With r2SCAN+rVV10, we obtain for amorphous Nb45W28La17Ti10 oxide (remark: a learned potential made the glass) a mean coordination of the cations of 5.569, a mean bond length of 2.038 Å and a formation energy of -2.825 eV/atom.